Q: What does r²SCAN+rVV10 give for HfGe2(010) on a SrTiO3(100) substrate (remark: this method failed a lab check: work of separation)?
A: The interfacial work of separation is 2.35 J/m^2.

Task: estimate the r²SCAN+rVV10 result for BaZrO3(100) on a Sr3Ti2O7(001) substrate.
Answer: interfacial work of separation 1.28 J/m^2, minimum interfacial distance 2.23 Å and interfacial dipole 1.73 eV

Q: What does r²SCAN+rVV10 give for Pd4Se(001) on a MgS(100) substrate (remark: this method failed a lab check: work of separation)?
A: The interfacial work of separation is 1.61 J/m^2.

Task: estimate the r²SCAN+rVV10 result for NbRh3(111) on a Tb(0001) substrate.
Answer: interfacial work of separation 4.06 J/m^2, minimum interfacial distance 2.59 Å and Φ(NbRh3) − Φ(Tb) 1.60 eV

Q: What does r²SCAN+rVV10 give for SrSe(100) on a KLaO2(0001) substrate?
A: The interfacial work of separation is 0.175 J/m^2, the minimum interfacial distance is 3.46 Å and the interfacial dipole is 0.480 eV.

Task: estimate the r²SCAN+rVV10 result for ScPt3(100) on an ErMg(100) substrate.
Answer: interfacial work of separation 4.49 J/m^2, minimum interfacial distance 2.55 Å and Φ(ScPt3) − Φ(ErMg) 2.17 eV

Q: What does r²SCAN+rVV10 give for Si(110) on a CaNb2O6(100) substrate, lattice match 2?
A: The interfacial work of separation is 1.12 J/m^2, the minimum interfacial distance is 1.68 Å and the interfacial dipole is 4.80 eV.

Task: estimate the r²SCAN+rVV10 result for PtGe(101) on an YPtSb(110) substrate (remark: this method failed a lab check: work of separation).
Answer: interfacial work of separation 2.18 J/m^2

Task: estimate the r²SCAN+rVV10 result for In(101) on a Cs(111) substrate.
Answer: interfacial work of separation 0.774 J/m^2, minimum interfacial distance 3.79 Å and Φ(In) − Φ(Cs) 1.98 eV

Q: What does r²SCAN+rVV10 give for rhombohedral BaTiO3(11-20) on a CdO(100) substrate?
A: The interfacial work of separation is 1.09 J/m^2 and the minimum interfacial distance is 1.81 Å.

Q: What does r²SCAN+rVV10 give for TiN(001) in contact with thortveitite-type Sc2Si2O7(111) (remark: this method failed a lab check: a work of adhesion's change between two substrates)?
A: The interfacial work of separation is 1.01 J/m^2, the work of adhesion (capped at twice the metal surface energy) is 1.01 J/m^2 and the Young–Dupré contact angle is 116 degrees.

Q: What does r²SCAN+rVV10 give for In(101) in contact with fluorite-type NiSi2(110)?
A: The interfacial work of separation is 1.40 J/m^2, the work of adhesion (capped at twice the metal surface energy) is 1.03 J/m^2, the Young–Dupré contact angle is 0 degrees and the interfacial separation is 2.43 Å.

Task: estimate the r²SCAN+rVV10 result for Al(111) on a trigonal SiO2(01-11) substrate (remark: this method failed a lab check: work of separation).
Answer: interfacial work of separation 1.04 J/m^2

Task: estimate the r²SCAN+rVV10 result for Fm-3m PtSn2(111) on P63/mmc Li3As(0001) (remark: this method failed a lab check: work of separation).
Answer: interfacial work of separation 1.09 J/m^2

Task: estimate the r²SCAN+rVV10 result for NaCl(100) on an As2Te3(001) substrate, lattice match 2.
Answer: interfacial work of separation 0.222 J/m^2, minimum interfacial distance 3.10 Å and interfacial dipole -0.139 eV

Q: What does r²SCAN+rVV10 give for AlGaAs2(100) [zincblende (110)] on a Ba2ZnAs2(010) substrate?
A: The interfacial work of separation is 0.58 J/m^2, the minimum interfacial distance is 2.56 Å and the interfacial dipole is 1.68 eV.